With r2SCAN meta-GGA, we obtain for a (001)-oriented La$_{2}$NiRhZn$_{4}$ surface in Amm2 (terminated by half a layer of La, with La, 2 Zn and Rh beneath) a work function Φ of 2.48 eV.
Calculations on the (10-12) surface of Nb5N6 in P63/mcm (ending in N over Nb, N and Nb) with r2SCAN meta-GGA yield a work function Φ of 3.36 eV.
With r2SCAN meta-GGA, we obtain for a (110)-oriented Co$_{2}$TaGa surface in Fm$\bar{3}$m a work function Φ of 4.60 eV.
Calculations on a (210)-oriented TiMnSi surface in Pnma with r2SCAN meta-GGA yield a work function Φ of 4.60 eV.
With r2SCAN meta-GGA, we obtain for the (11-23) surface of η-Cu2In in P63/mmc (ending in Cu over CuIn) a work function Φ of 4.28 eV.
Calculations on the (211) surface of Ce5Tl3 in I4/mcm (ending in Ce over Ce) with r2SCAN meta-GGA yield a work function Φ of 2.79 eV.
Calculations on a (110)-oriented CuHg$_{2}$GaTe$_{4}$ surface in I$\bar{4}$ (Te-terminated, with CuHg beneath) with r2SCAN+rVV10 yield a work function Φ of 4.92 eV.
Calculations on a (101)-oriented CaMgPd surface in Pnma with r2SCAN+rVV10 yield a work function Φ of 3.00 eV.
With HSE06 hybrid DFT, we obtain for a neutral Te vacancy in a sheet of LaTe2S (32-atom cell) (remark: doubtful) a work function Φ of 4.99 eV.
With r2SCAN meta-GGA, we obtain for the (100) surface of SrErPt4 in F-43m a work function Φ of 3.25 eV.
Calculations on a (10$\bar{1}$1)-oriented La$_{2}$Rh$_{3}$Cu surface in R$\bar{3}$m with r2SCAN meta-GGA yield a work function Φ of 2.92 eV.
Calculations on a (100)-oriented Ta$_{6}$VFe surface in I4/mmm (11.2 Å thick layer) with GAM yield a work function Φ of 4.53 eV.
With r2SCAN meta-GGA, we obtain for a (112)-oriented Ca$_{2}$Pd$_{2}$Pt$_{2}$P$_{3}$ surface in I$\bar{4}$m2 a work function Φ of 4.34 eV.
With r2SCAN meta-GGA, we obtain for a (10$\bar{1}$1)-oriented Fe$_{6}$Ge$_{2}$Si surface in P$\bar{6}$2m a work function Φ of 4.28 eV.
Calculations on the (010) surface of ZrPt in Cmcm (ending in Zr over Pt) with r2SCAN meta-GGA yield a work function Φ of 3.79 eV.
With r2SCAN+rVV10, we obtain for a (010)-oriented Sn$_{3}$BiAs$_{4}$ surface in Cmmm (SnBiAs$_{2}$-terminated, with Sn$_{2}$As$_{2}$ beneath) a work function Φ of 4.33 eV.